1. gamma-Mg2GeO4: DFT (r2SCAN) rms displacement along one axis (O, 0 K) 5.0 pm, rms displacement along one axis (O, 300 K) 6.5 pm, rms displacement along one axis (Mg, 0 K) 4.7 pm, rms displacement along one axis (Mg, 300 K) 6.5 pm, rms displacement along one axis (Ge, 0 K) 3.2 pm, rms displacement along one axis (Ge, 300 K) 5.2 pm